DFT results

Br1 Cs4 Sb1 (C2/c) by r²SCAN+rVV10 -> energy above hull (E_hull) 66 meV per atom, cohesive energy 2.24 eV atom⁻¹, ρ 3.96 g cm⁻³, formation energy E_f calculated with spin–orbit coupling (SOC) -1.008 eV atom⁻¹
Li2 Np1 Pb3 Se6 (C2/m) by r²SCAN+rVV10 -> energy above hull (E_hull) 17 meV per atom, cohesive energy 3.89 eV atom⁻¹, ρ 7.20 g cm⁻³, formation energy E_f calculated with spin–orbit coupling (SOC) -1.023 eV atom⁻¹
Eu1 F6 Ge1 (Fm3̄m) by r²SCAN -> energy above hull (E_hull) 42 meV per atom, cohesive energy 4.65 eV atom⁻¹, ρ 3.75 g cm⁻³
C₂₀H₁₄ClN (P1̄) by r²SCAN+rVV10 -> energy above hull (E_hull) 202 meV per atom, cohesive energy 5.37 eV atom⁻¹, ρ 1.40 g cm⁻³